BaRh4Sn6 [I-42m] was studied in r2SCAN (remark: metallic, and in good metals electrons carry most of the heat), where its bulk-to-shear modulus ratio equals 1.97, its longitudinal wave velocity equals 4.55 km/s, its shear sound velocity equals 2.50 km/s, its mean sound speed equals 2.79 km/s, its TD equals 296 K and its κph,min equals 0.68 W/mK.
Within r2SCAN, La2NiRh4Sb3 [P-4m2] (remark: metallic, and in good metals electrons carry most of the heat) is found to have a bulk-to-shear modulus ratio of 3.51, a longitudinal wave velocity of 4.41 km/s, a shear sound velocity of 2.01 km/s, a mean sound speed of 2.26 km/s, a TD of 246 K and a κph,min of 0.62 W/mK.
CaPd4Cu2 [I4/mmm] was studied in r2SCAN (remark: metallic, and in good metals electrons carry most of the heat), where its bulk-to-shear modulus ratio equals 4.03, its longitudinal wave velocity equals 4.37 km/s, its shear sound velocity equals 1.89 km/s, its mean sound speed equals 2.13 km/s, its TD equals 253 K and its κph,min equals 0.72 W/mK.
Within r2SCAN, SrCaY2S4 [P2/m] (remark: metallic, and in good metals electrons carry most of the heat) is found to have a bulk-to-shear modulus ratio of 1.53, a longitudinal wave velocity of 6.02 km/s, a shear sound velocity of 3.56 km/s, a mean sound speed of 3.94 km/s, a TD of 413 K and a κph,min of 0.91 W/mK.